First-principles data

Crystal; Space group; Theory; Result
Ca₂MgIr₃Ge₄; P-4m2, tetragonal; r2SCAN; "Drude plasma frequency 4.21 eV; Fermi velocity vF (rms) 4.88 ×10⁵ m/s; ρλ 14.5 ×10⁻¹⁶ Ω m²; minimum plasma frequency 2.72 eV; maximum Drude plasma frequency 4.79 eV; resistivity scaling figure of merit ρλ for the best axis 11.3 ×10⁻¹⁶ Ω m²"
Cs₂CrBr₆; Fm-3m, cubic; r2SCAN+U+rVV10; "Drude plasma frequency 1.26 eV; Fermi velocity vF (rms) 1.43 ×10⁵ m/s; ρλ 47.6 ×10⁻¹⁶ Ω m²"
Sc₄RhPt₂; R-3m, rhombohedral; r2SCAN; "Drude plasma frequency 3.79 eV; Fermi velocity vF (rms) 5.36 ×10⁵ m/s; ρλ 18.8 ×10⁻¹⁶ Ω m²; minimum plasma frequency 3.64 eV; maximum Drude plasma frequency 3.86 eV; resistivity scaling figure of merit ρλ for the best axis 17.9 ×10⁻¹⁶ Ω m²"
Rh₃Pb₂Se₂; R-3m, rhombohedral; r2SCAN; "Drude plasma frequency 2.59 eV; Fermi velocity vF (rms) 3.54 ×10⁵ m/s; ρλ 26.9 ×10⁻¹⁶ Ω m²; minimum plasma frequency 2.36 eV; maximum Drude plasma frequency 2.69 eV; resistivity scaling figure of merit ρλ for the best axis 24.6 ×10⁻¹⁶ Ω m²"
Ni₈SbAs₂; C2/m, monoclinic; r2SCAN; "Drude plasma frequency 3.33 eV; Fermi velocity vF (rms) 3.39 ×10⁵ m/s; ρλ 15.9 ×10⁻¹⁶ Ω m²; minimum plasma frequency 2.83 eV; maximum Drude plasma frequency 4.12 eV; resistivity scaling figure of merit ρλ for the best axis 10.6 ×10⁻¹⁶ Ω m²"
Sc₄RuCu₂Zn; R-3m, rhombohedral; r2SCAN; "Drude plasma frequency 4.12 eV; Fermi velocity vF (rms) 4.27 ×10⁵ m/s; ρλ 13.3 ×10⁻¹⁶ Ω m²; minimum plasma frequency 3.95 eV; maximum Drude plasma frequency 4.20 eV; resistivity scaling figure of merit ρλ for the best axis 12.7 ×10⁻¹⁶ Ω m²"
Ag3In; Pmmn; r2SCAN; "Drude plasma frequency 7.83 eV; Fermi velocity vF (rms) 11.9 ×10⁵ m/s; ρλ 10.1 ×10⁻¹⁶ Ω m²; minimum plasma frequency 7.47 eV; maximum Drude plasma frequency 8.32 eV; resistivity scaling figure of merit ρλ for the best axis 9.24 ×10⁻¹⁶ Ω m²"
Pt5Ag2ZnB2; P4/mbm; r2SCAN; "Drude plasma frequency 4.39 eV; Fermi velocity vF (rms) 6.11 ×10⁵ m/s; ρλ 16.8 ×10⁻¹⁶ Ω m²; minimum plasma frequency 3.81 eV; maximum Drude plasma frequency 5.36 eV; resistivity scaling figure of merit ρλ for the best axis 11.1 ×10⁻¹⁶ Ω m²"
VWIr6; P-6m2; r2SCAN; "Drude plasma frequency 4.85 eV; Fermi velocity vF (rms) 5.27 ×10⁵ m/s; ρλ 11.9 ×10⁻¹⁶ Ω m²; minimum plasma frequency 4.51 eV; maximum Drude plasma frequency 5.46 eV; resistivity scaling figure of merit ρλ for the best axis 9.82 ×10⁻¹⁶ Ω m²"
Fe₂P₃S; Pm, monoclinic; r2SCAN; "Drude plasma frequency 2.10 eV; Fermi velocity vF (rms) 3.50 ×10⁵ m/s; ρλ 39.5 ×10⁻¹⁶ Ω m²; minimum plasma frequency 1.37 eV; maximum Drude plasma frequency 2.86 eV; resistivity scaling figure of merit ρλ for the best axis 21.0 ×10⁻¹⁶ Ω m²"
Sc₆AsP₂Te₃; C2/m, monoclinic; r2SCAN; "Drude plasma frequency 3.51 eV; Fermi velocity vF (rms) 4.74 ×10⁵ m/s; ρλ 19.5 ×10⁻¹⁶ Ω m²; minimum plasma frequency 2.05 eV; maximum Drude plasma frequency 4.08 eV; resistivity scaling figure of merit ρλ for the best axis 14.3 ×10⁻¹⁶ Ω m²"
YScNi2Al4; Amm2; r2SCAN; "Drude plasma frequency 3.88 eV; Fermi velocity vF (rms) 4.82 ×10⁵ m/s; ρλ 17.2 ×10⁻¹⁶ Ω m²; minimum plasma frequency 2.86 eV; maximum Drude plasma frequency 4.75 eV; resistivity scaling figure of merit ρλ for the best axis 11.8 ×10⁻¹⁶ Ω m²"
Sr₂CaPt; Cmcm, orthorhombic; r2SCAN+rVV10; "Drude plasma frequency 2.06 eV; Fermi velocity vF (rms) 3.70 ×10⁵ m/s; ρλ 45.8 ×10⁻¹⁶ Ω m²; minimum plasma frequency 1.64 eV; maximum Drude plasma frequency 2.36 eV; resistivity scaling figure of merit ρλ for the best axis 38.1 ×10⁻¹⁶ Ω m²"
ZrCoGa; P-62m; r2SCAN; "Drude plasma frequency 2.22 eV; Fermi velocity vF (rms) 2.53 ×10⁵ m/s; ρλ 28.5 ×10⁻¹⁶ Ω m²; minimum plasma frequency 1.08 eV; maximum Drude plasma frequency 3.52 eV; resistivity scaling figure of merit ρλ for the best axis 12.5 ×10⁻¹⁶ Ω m²"
Nb₆FeNi; Pm-3, cubic; r2SCAN; "Drude plasma frequency 2.47 eV; Fermi velocity vF (rms) 2.02 ×10⁵ m/s; ρλ 18.0 ×10⁻¹⁶ Ω m²"
Ca₅Ir; Pnma, orthorhombic; r2SCAN; "Drude plasma frequency 2.44 eV; Fermi velocity vF (rms) 3.51 ×10⁵ m/s; ρλ 30.5 ×10⁻¹⁶ Ω m²; minimum plasma frequency 2.42 eV; maximum Drude plasma frequency 2.46 eV; resistivity scaling figure of merit ρλ for the best axis 29.5 ×10⁻¹⁶ Ω m²"
TiTaNbMo; Imm2, orthorhombic; r2SCAN; "Drude plasma frequency 5.33 eV; Fermi velocity vF (rms) 4.25 ×10⁵ m/s; ρλ 7.80 ×10⁻¹⁶ Ω m²; minimum plasma frequency 4.15 eV; maximum Drude plasma frequency 6.57 eV; resistivity scaling figure of merit ρλ for the best axis 5.00 ×10⁻¹⁶ Ω m²"
TaNiVS₄; Imma, orthorhombic; r2SCAN; "Drude plasma frequency 1.88 eV; Fermi velocity vF (rms) 2.86 ×10⁵ m/s; ρλ 43.2 ×10⁻¹⁶ Ω m²; minimum plasma frequency 1.49 eV; maximum Drude plasma frequency 2.37 eV; resistivity scaling figure of merit ρλ for the best axis 30.2 ×10⁻¹⁶ Ω m²"
Ag₄Te₂Se; C2/m, monoclinic; r2SCAN; "Drude plasma frequency 1.85 eV; Fermi velocity vF (rms) 4.58 ×10⁵ m/s; ρλ 70.5 ×10⁻¹⁶ Ω m²; minimum plasma frequency 1.07 eV; maximum Drude plasma frequency 2.27 eV; resistivity scaling figure of merit ρλ for the best axis 51.9 ×10⁻¹⁶ Ω m²"
Ag4Au4Sb; I4/mmm; r2SCAN; "Drude plasma frequency 5.89 eV; Fermi velocity vF (rms) 9.39 ×10⁵ m/s; ρλ 13.8 ×10⁻¹⁶ Ω m²; minimum plasma frequency 5.86 eV; maximum Drude plasma frequency 5.94 eV; resistivity scaling figure of merit ρλ for the best axis 12.6 ×10⁻¹⁶ Ω m²"
Sr₂CuAu₆Si; R-3m, rhombohedral; r2SCAN; "Drude plasma frequency 4.80 eV; Fermi velocity vF (rms) 7.51 ×10⁵ m/s; ρλ 16.7 ×10⁻¹⁶ Ω m²; minimum plasma frequency 3.71 eV; maximum Drude plasma frequency 5.26 eV; resistivity scaling figure of merit ρλ for the best axis 14.3 ×10⁻¹⁶ Ω m²"
SrCo₂In₅; Immm, orthorhombic; r2SCAN; "Drude plasma frequency 2.59 eV; Fermi velocity vF (rms) 4.53 ×10⁵ m/s; ρλ 36.7 ×10⁻¹⁶ Ω m²; minimum plasma frequency 1.73 eV; maximum Drude plasma frequency 3.53 eV; resistivity scaling figure of merit ρλ for the best axis 21.9 ×10⁻¹⁶ Ω m²"
Ag₂Po (silver polonide); P2₁/c, monoclinic; r2SCAN; "Drude plasma frequency 0.89 eV; Fermi velocity vF (rms) 3.33 ×10⁵ m/s; ρλ 238 ×10⁻¹⁶ Ω m²; minimum plasma frequency 0.79 eV; maximum Drude plasma frequency 0.96 eV; resistivity scaling figure of merit ρλ for the best axis 217 ×10⁻¹⁶ Ω m²"
MgPd₃Sb₂; C2/m, monoclinic; r2SCAN; "Drude plasma frequency 3.56 eV; Fermi velocity vF (rms) 5.06 ×10⁵ m/s; ρλ 20.8 ×10⁻¹⁶ Ω m²; minimum plasma frequency 2.74 eV; maximum Drude plasma frequency 4.28 eV; resistivity scaling figure of merit ρλ for the best axis 14.9 ×10⁻¹⁶ Ω m²"